As4CaCo3Rh3 (P-6m2, #187); DFT-r2SCAN; second-order elastic constant C11: 266 GPa; second-order elastic constant C12: 101 GPa; second-order elastic constant C13: 112 GPa; second-order elastic constant C33: 248 GPa; second-order elastic constant C44: 71.4 GPa